r²SCAN gives ScTiAu₄ (space group P4/mmm) an elastic constant (C11) of 176 GPa, an elastic constant (C12) of 146 GPa, an elastic constant (C13) of 109 GPa, an elastic constant (C33) of 263 GPa, an elastic constant (C44) of 56.7 GPa and an elastic constant (C66) of 106 GPa. r²SCAN predicts that WPt5 (space group Cmmm) has an elastic constant (C11) of 374 GPa, an elastic constant (C12) of 241 GPa, an elastic constant (C13) of 219 GPa, an elastic constant (C22) of 371 GPa, an elastic constant (C23) of 230 GPa and an elastic constant (C33) of 364 GPa.